Calculated properties

compound & space group & case & method & resistivity times mean free path, ρλ (along c) [10⁻¹⁶ Ω m²] \\
\hline
tetragonal Al4Ta & I4/m, no. 87 & - & PBEsol & 18.03 \\
trigonal C3Ti2V & P-3m1, no. 164 & - & r²SCAN & 11.72 \\
Ti2V2Ir & I4/mmm & - & r²SCAN & 23.70 \\
tetragonal HfNb3P2 & I4mm, no. 107 & - & r²SCAN & 10.29 \\
tetragonal Mo2RuW3 & P4/mmm, no. 123 & - & r²SCAN & 13.93 \\
tetragonal AlHfSc & P4/nmm, no. 129 & - & r²SCAN & 24.41 \\
tetragonal Cu2GePSr & I4mm, no. 107 & same cell size and shape as SrPd2GeP & r²SCAN & 20.11 \\
SrPdAlSi2 & I-4m2 & - & r²SCAN & 25.57 \\
Rh5Pd & P4/mmm & - & PBEsol & 4.730 \\